Calculations on C3NSc8 (R-3m) with r2SCAN yield an electrons outside the atoms per formula unit of 2.49.
Calculations on Ba5Ge2Sb (I4/mcm) with r2SCAN yield an electrons outside the atoms per formula unit of 0.19.
Calculations on Cu2ScTi3 (P4mm) with r2SCAN yield an electrons outside the atoms per formula unit of 0.27.